First-principles data

Calculations on In₀.₃₇₅Al₀.₆₂₅As₀.₂₅P₀.₇₅/GaAs (substrate: GaAs(001)) with HSE06 + SOC yield a barrier height for electrons going from In₀.₃₇₅Al₀.₆₂₅As₀.₂₅P₀.₇₅ to GaAs of -0.132 eV, a barrier height for holes going from In₀.₃₇₅Al₀.₆₂₅As₀.₂₅P₀.₇₅ to GaAs of -0.643 eV, a calculated band gap of In₀.₃₇₅Al₀.₆₂₅As₀.₂₅P₀.₇₅ of 2.080 eV and a calculated band gap of GaAs of 1.304 eV.